DFT results

When Al3PtNbTi (#38) is calculated with r²SCAN, the unit cell volume (Z = 2) is 187.2 Å³.

When FeO3 (#204) is calculated with r²SCAN, the unit cell volume is 314.2 Å³ and the number of formula units Z is 8.

When SnLuCa2N (#123) is calculated with r²SCAN+rVV10, the unit cell volume (Z = 1) is 108.1 Å³ and the volume per atom is 21.63 Å³.

When MoVN2 (#187) is calculated with PBEsol, the unit cell volume (Z = 2) is 72.89 Å³.

When NbV2BC2 (#156) is calculated with PBE, the unit cell volume (6 atoms) is 60.43 Å³.

When Ag2GaAlO4 (Pc) is calculated with HSE06, the unit cell volume (16 atoms) is 213.1 Å³ and the volume per atom is 13.32 Å³.

We ran r²SCAN on SnHfCa2PN3 (#6) and found that its unit cell volume is 125.9 Å³, its number of atoms in the cell is 8 and its volume per atom is 15.74 Å³.

When Bi2AgLi5 (#115) is calculated with PBE, the unit cell volume (Z = 1) is 155.9 Å³ and the volume per atom is 19.49 Å³.